Simulation summary

At the r²SCAN level, Ba₂Ca₁₂Ga₇ (space group P6̄, No. 174) shows an energy above hull of 50 meV/atom, a cohesive energy of 2.68 eV/atom, a states at Fermi level of 0.57 per eV per atom, an unenhanced Sommerfeld coefficient of 28.4 mJ/(mol K²) and a density of 3.06 g/cm³.
According to PBEsol+DMFT, Ti₆HfAl (space group P6̄m2, No. 187) ((0001) biaxial strain, ε = -0.5%) has an electronic heat capacity coefficient γ of 20.424 mJ/(mol K²).
According to r²SCAN, Fe-Co-P-W glass (17 at.% Co, 11 at.% P and 5 at.% W, balance Fe) (remark: a learned potential made the glass; some cells are partly ordered) has a vibrational entropy at 300 K of 3.52 k_B per atom and a zero-point energy of 38.0 meV/atom.
At the r2SCAN+rVV10 level, Mn2HfTe4 (space group C2/m) shows a vibrational entropy (50 K) of 49.7 J/(mol K), a vibrational entropy (100 K) of 128.8 J/(mol K), a vibrational entropy (200 K) of 235.9 J/(mol K), a vibrational entropy (298 K) of 303.1 J/(mol K), a vibrational entropy (600 K) of 422.8 J/(mol K) and a vibrational entropy (1000 K) of 511.7 J/(mol K).
According to r2SCAN+rVV10, GeI3Br4 (space group Amm2) has a cohesive energy of 2.17 eV/atom, a states at Fermi level of 0.06 per eV per atom, an unenhanced Sommerfeld coefficient of 1.20 mJ/(mol K²), a density of 4.11 g/cm³ and a formation energy with spin-orbit coupling of -0.376 eV/atom.
According to r²SCAN, Ti₂Cr (space group Cmcm, No. 63) has an energy above hull of 78 meV/atom, a cohesive energy of 4.21 eV/atom, a states at Fermi level of 0.72 per eV per atom, an unenhanced Sommerfeld coefficient of 5.13 mJ/(mol K²) and a density of 4.98 g/cm³.
According to r²SCAN, Sc4GaGeN2 (space group P-6m2) has an energy above hull of 113 meV/atom, a cohesive energy of 5.44 eV/atom, a states at Fermi level of 0.42 per eV per atom, an unenhanced Sommerfeld coefficient of 7.84 mJ/(mol K²) and a density of 4.68 g/cm³.
At the r²SCAN level, CuAu6Ga2 (space group C2/m) shows an energy above hull of 40 meV/atom, a cohesive energy of 3.42 eV/atom, a states at Fermi level of 0.29 per eV per atom, an unenhanced Sommerfeld coefficient of 6.12 mJ/(mol K²), a density of 15.33 g/cm³ and a formation energy with spin-orbit coupling of -0.083 eV/atom.
At the PBEsol+DMFT level, TiTaMo₅ (space group Fmm2, No. 42) shows an electronic heat capacity coefficient γ of 15.918 mJ/(mol K²).
At the r2SCAN+U level, MnSnF₆ (space group R3̄, No. 148) shows an isochoric heat capacity (50 K) of 39.2 J/(mol K), an isochoric heat capacity (100 K) of 89.6 J/(mol K), an isochoric heat capacity (200 K) of 144.0 J/(mol K), an isochoric heat capacity (298 K) of 168.0 J/(mol K), an isochoric heat capacity (600 K) of 190.4 J/(mol K) and an isochoric heat capacity (1000 K) of 196.0 J/(mol K).
According to r2SCAN+rVV10, CrP₂S₆ (space group R3, No. 146) has an energy above hull of 79 meV/atom, a cohesive energy of 3.67 eV/atom, a states at Fermi level of 0.65 per eV per atom, an unenhanced Sommerfeld coefficient of 13.86 mJ/(mol K²) and a density of 2.73 g/cm³.
At the r2SCAN+rVV10 level, C₆O₃N₆ (space group P6₃/m, No. 176) shows a vibrational entropy (50 K) of 30 J/(mol K), a vibrational entropy (100 K) of 80 J/(mol K), a vibrational entropy (200 K) of 168 J/(mol K), a vibrational entropy (298 K) of 242 J/(mol K), a vibrational entropy (600 K) of 414 J/(mol K) and a vibrational entropy (1000 K) of 572 J/(mol K).
At the r²SCAN level, WPd₂Ag (space group P4/mmm, No. 123) shows an energy above hull of 59 meV/atom, a cohesive energy of 4.78 eV/atom, a states at Fermi level of 0.47 per eV per atom, an unenhanced Sommerfeld coefficient of 4.40 mJ/(mol K²), a density of 13.48 g/cm³ and a formation energy with spin-orbit coupling of -0.008 eV/atom.
According to PBEsol+DMFT, SbRuO₃ (space group R3c, No. 161) (in the SbCrO₃ lattice) has an electronic heat capacity coefficient γ of 8.820 mJ/(mol K²).
According to r²SCAN, ZnPtSbO₆ (space group P3̄1c, No. 163) has a vibrational entropy (50 K) of 11.7 J/(mol K), a vibrational entropy (100 K) of 43.2 J/(mol K), a vibrational entropy (200 K) of 110.7 J/(mol K), a vibrational entropy (298 K) of 171.0 J/(mol K), a vibrational entropy (600 K) of 303.3 J/(mol K) and a vibrational entropy (1000 K) of 412.2 J/(mol K).
According to r²SCAN, Ce₂PmSm₃N₆ (space group C2/m, No. 12) has an energy above hull of 0.0 meV/atom, a states at Fermi level of 0.39 per eV per atom, an unenhanced Sommerfeld coefficient of 11.0 mJ/(mol K²), a density of 8.19 g/cm³ and a net moment without the 4f moments of Pm and Sm of 0.00 μB per formula unit.